DFT results

triclinic C15H15Br2Cu2N3O3 (P-1, no. 2)
functional: r²SCAN+rVV10
energy above hull: 257 meV/atom
cohesive energy: 4.81 eV/atom
density: 2.33 g/cm³

orthorhombic Gd2NF3 (Ibam, no. 72)
functional: r2SCAN
energy above hull: 70 meV/atom
cohesive energy: 6.05 eV/atom
density: 6.90 g/cm³

Cs3Bi2Br9 (P-3m1)
functional: r²SCAN+rVV10
energy above hull: 0.0 meV/atom
cohesive energy: 2.91 eV/atom
density: 4.82 g/cm³
formation energy with spin-orbit coupling: -1.372 eV/atom
experiment: density 4.65 g/cm³

rhombohedral BiCmTe3 (R3m, no. 160)
functional: r²SCAN+rVV10
energy above hull: 42 meV/atom
cohesive energy: 3.71 eV/atom
density: 7.88 g/cm³
net moment: 7 μB per formula unit
formation energy with spin-orbit coupling: -0.825 eV/atom

rhombohedral ordered Rb0.25K0.75ZnBr3 (R32, no. 155)
functional: r²SCAN+rVV10
energy above hull: 126 meV/atom
cohesive energy: 2.71 eV/atom
density: 2.92 g/cm³

C6H6ClNO2 (P21/c)
functional: r²SCAN+rVV10
energy above hull: 350 meV/atom
cohesive energy: 4.75 eV/atom
density: 1.62 g/cm³

monoclinic Rb5SrNbP4 (Cc, no. 9)
functional: r²SCAN+rVV10
energy above hull: 0.0 meV/atom
cohesive energy: 3.19 eV/atom
density: 3.30 g/cm³

monoclinic Li2Pb3PaS6 (C2/m, no. 12)
functional: r2SCAN
energy above hull: 33 meV/atom
cohesive energy: 4.15 eV/atom
density: 6.10 g/cm³
formation energy with spin-orbit coupling: -1.110 eV/atom

orthorhombic KNaS (Pnma, no. 62)
functional: r2SCAN
energy above hull: 0.0 meV/atom
cohesive energy: 2.92 eV/atom
density: 2.09 g/cm³

triclinic C30H16N4 (P-1, no. 2)
functional: r²SCAN+rVV10
energy above hull: 270 meV/atom
cohesive energy: 5.63 eV/atom
density: 1.46 g/cm³

orthorhombic MgGaCrS4 (Imma, no. 74)
functional: r2SCAN
energy above hull: 60 meV/atom
cohesive energy: 3.94 eV/atom
density: 3.39 g/cm³

rhombohedral CoRuF6 (R-3, no. 148)
functional: r²SCAN+U
energy above hull: 0.0 meV/atom
density: 4.56 g/cm³

ErBe3P3 (R-3)
functional: r2SCAN
remark: 4f levels left out
energy above hull: 0.0 meV/atom
density: 4.26 g/cm³

cubic La6Al2N (Fm-3m, no. 225)
functional: r2SCAN
energy above hull: 80 meV/atom
cohesive energy: 4.48 eV/atom
density: 5.77 g/cm³

trigonal RbKTcCl6 (P-31c, no. 163)
functional: r²SCAN+rVV10
energy above hull: 93 meV/atom
cohesive energy: 3.45 eV/atom
density: 2.58 g/cm³

monoclinic Ca2CeZrN4 (P2/m, no. 10)
functional: r2SCAN
energy above hull: 22 meV/atom
cohesive energy: 5.75 eV/atom
density: 5.28 g/cm³

rhombohedral PbBi2NiO6 (R3, no. 146)
functional: r²SCAN+U
energy above hull: 51 meV/atom
density: 9.30 g/cm³
formation energy with spin-orbit coupling: -1.095 eV/atom

orthorhombic lead zirconium oxide (Pba2, no. 32)
functional: r2SCAN
energy above hull: 37 meV/atom
cohesive energy: 6.11 eV/atom
density: 7.83 g/cm³
formation energy with spin-orbit coupling: -2.647 eV/atom
experiment: PbZrO3 (Pbam): density 8.3 g/cm³

monoclinic C14H8Cl2O2 (P2/c, no. 13)
functional: r²SCAN+rVV10
energy above hull: 269 meV/atom
cohesive energy: 5.32 eV/atom
density: 1.65 g/cm³

monoclinic TlCaZnBr5 (C2/c, no. 15)
functional: r²SCAN+rVV10
energy above hull: 34 meV/atom
cohesive energy: 3.17 eV/atom
density: 4.49 g/cm³
formation energy with spin-orbit coupling: -1.435 eV/atom

monoclinic Sr6Si2NH (P21/c, no. 14)
functional: r²SCAN+rVV10
energy above hull: 0.0 meV/atom
cohesive energy: 3.48 eV/atom
density: 3.66 g/cm³

monoclinic potassium tetrachromate (Pc, no. 7)
functional: r2SCAN
energy above hull: 22 meV/atom
cohesive energy: 4.64 eV/atom
density: 2.72 g/cm³
experiment: density 2.66 g/cm³ (X-ray density, X-ray diffraction)

monoclinic Ba3Fe10SnO20 (C2/m, no. 12)
functional: r²SCAN+U
energy above hull: 15 meV/atom
density: 4.86 g/cm³
formation energy with spin-orbit coupling: -2.012 eV/atom

KLaMo2O8 (P-3m1)
functional: r2SCAN
energy above hull: 64 meV/atom
cohesive energy: 5.81 eV/atom
density: 3.43 g/cm³